crystal; symmetry; method; result
rock salt PbSe; Fm-3m, no. 225; rSCAN; "volume of the unit cell 235.4 Å³; number of atoms in the cell 8"
marcasite-type FeSe2; -; PET-OMAD-S (machine-learned potential); "conventional cell volume (Z = 2) 95.31 Å³; volume per atom 15.89 Å³"
NiAg; R-3m, no. 166; EAM (force field); "unit cell volume (hexagonal axes) 87.31 Å³; number of formula units Z 3"
LaPt4CuGa2; C2/m, no. 12; SevenNet-l3i5 (machine-learned potential); volume of the conventional unit cell (16 atoms) 281.1 Å³
HfSi3C4; P-4m2, no. 115; PET-MAD-S 1.6 (machine-learned potential); "unit cell volume (Z = 1) 92.83 Å³; volume per atom 11.60 Å³"
Ba2ScTiO6; Fm-3m, no. 225; PET-OMAD-S (machine-learned potential); "unit cell volume 535.5 Å³; number of atoms in the cell 40; volume per atom 13.39 Å³"
stannite-type Cu2HgSiTe4; -; r²SCAN; "unit cell volume (16 atoms) 448.1 Å³; volume per atom 28.01 Å³"
CuAsSe; Pnma, no. 62; r²SCAN; unit-cell volume (12 atoms) 257.1 Å³
Ba3ZrHf2O9; P4/mmm, no. 123; MACE-MPA-0 (machine-learned potential); cell volume V (Z = 1) 225.8 Å³
MgScPt; I4mm, no. 107; r²SCAN; "volume of the conventional unit cell 111.9 Å³; number of atoms in the cell 6"
CaNi7Al8; R3m; r²SCAN; unit-cell volume (hexagonal axes, Z = 3) 663.4 Å³
RhPtAl2; Fm-3m; SevenNet-0 (machine-learned potential); "unit cell volume 225.1 Å³; number of atoms in the cell 16"
LuTaC2; R-3m; r2SCAN+SOC; unit cell volume (hexagonal axes, Z = 3) 148.8 Å³
IrAu2Zn5; I4/mmm; r²SCAN; "volume of the unit cell (16 atoms) 234.4 Å³; volume per atom 14.65 Å³"
Ba2SrC6F5; P3m1, no. 156; r²SCAN; "conventional cell volume 207.2 Å³; number of formula units Z 1; volume per atom 14.80 Å³"
NbNS; P2_13, no. 198; r2SCAN+rVV10; volume of the unit cell (12 atoms) 170.6 Å³
TiPt3Sb5; P2_1, no. 4; r2SCAN+rVV10; "cell volume V 1568 Å³; number of formula units Z 8"
Al8SbAs7; F-43m, no. 216; r²SCAN; "unit cell volume 1515 Å³; number of formula units Z 4"
IrPtNi2Al4; I4mm; r²SCAN; "cell volume V 207.8 Å³; number of formula units Z 2"
L12 MnNi3; Pm-3m, no. 221; PET-OMat-S (machine-learned potential); "cell volume 44.99 Å³; number of formula units Z 1"
ordered Cd0.4Hg0.6Te; R3m, no. 160; BEEF-vdW; volume of the conventional unit cell (hexagonal axes, 30 atoms) 1138 Å³
half-Heusler GdPtBi; -; PBE; "volume of the conventional unit cell 312.9 Å³; number of formula units Z 4"
NiPt; R-3m, no. 166; AM05; "conventional cell volume (hexagonal axes, Z = 3) 77.60 Å³; volume per atom 12.93 Å³"
SrTiNi2Bi2; R3m, no. 160; vdW-DF-cx; "unit cell volume (hexagonal axes) 400.1 Å³; number of formula units Z 3; volume per atom 22.23 Å³"
LaAu2ZnAl; I-4m2, no. 119; PET-OMAD-S (machine-learned potential); "conventional cell volume 204.6 Å³; number of atoms in the cell 10"
TiGe; Pnma, no. 62; r²SCAN; "unit cell volume 127.5 Å³; number of atoms in the cell 8"
CaB2C2; I4/mcm, no. 140; SevenNet-0 (machine-learned potential); "unit cell volume 214.0 Å³; number of atoms in the cell 20"
Sr2MgB2O6; C2/m; PBE; "conventional cell volume 257.2 Å³; number of formula units Z 2; volume per atom 11.69 Å³"
Li4PdH4; Cmcm; r²SCAN; "conventional cell volume 332.3 Å³; number of atoms in the cell 36"
Rh6Al2B; Fm-3m; MACE-MPA-0 (machine-learned potential); "unit cell volume (36 atoms) 489.3 Å³; volume per atom 13.59 Å³"
NaRuTeO6; R3, no. 146; r²SCAN; "volume of the conventional unit cell (hexagonal axes) 313.7 Å³; number of formula units Z 3"
skutterudite IrSb3; -; r²SCAN; "cell volume V (Z = 8) 811.2 Å³; volume per atom 25.35 Å³"